| Compound | Symmetry | Method | Result |
|---|---|---|---|
| HgMg4STe4 | R3m | r2SCAN meta-GGA | unit cell volume (hexagonal axes, 30 atoms) 952.6 Å³ |
| CsY(NH2)4 | C2/c | r2SCAN meta-GGA | volume of the unit cell 706.7 Å³; number of formula units Z 4 |
| sodium azide | I4/mcm | r2SCAN meta-GGA | unit cell volume 198.7 Å³; number of formula units Z 4; volume per atom 12.42 Å³ |
| NaAsTeO6 | P-31c | r2SCAN meta-GGA | cell volume V (Z = 2) 223.2 Å³ |
| CdS2Zn | P3m1 | PET-OMat-S (machine-learned potential) | cell volume V 92.43 Å³; number of atoms in the cell 4 |
| BaGd2Se4 | Pnma | r2SCAN meta-GGA | unit-cell volume (28 atoms) 833.0 Å³ |
| GeLi2Se4Sr | I-42m | DFT-LDA | volume of the unit cell (Z = 2) 362.6 Å³ |
| Ga5PAs2Sb2 | R3m | PET-MAD-S 1.6 (machine-learned potential) | volume of the unit cell (hexagonal axes, 30 atoms) 739.8 Å³ |
| BaO4Sr3 | Pm-3m | LDA+SOC | unit cell volume 138.4 Å³; number of atoms in the cell 8 |
| BeCdSe2 | Pmc21 | r2SCAN+D3(BJ) | volume of the conventional unit cell 176.1 Å³; number of formula units Z 2; volume per atom 22.01 Å³ |
| CdMg2Nd | Fm-3m | r2SCAN meta-GGA | unit cell volume 382.9 Å³; number of formula units Z 4 |
| TiTaSi4 | F222 | DFT (PBEsol) | conventional cell volume 337.4 Å³; number of atoms in the cell 24 |
| lead zirconate | R3c | r2SCAN+rVV10 | unit-cell volume (hexagonal axes) 429.6 Å³; number of atoms in the cell 30 |
| MnCo2 | C2/m | r2SCAN meta-GGA | unit cell volume (Z = 4) 142.1 Å³ |
| AlDy3S6 | Cmc21 | r2SCAN meta-GGA | unit cell volume (Z = 4) 907.6 Å³ |
| SnV3 | P4/mmm | r2SCAN+SOC | volume of the unit cell 60.54 Å³; number of formula units Z 1; volume per atom 15.13 Å³ |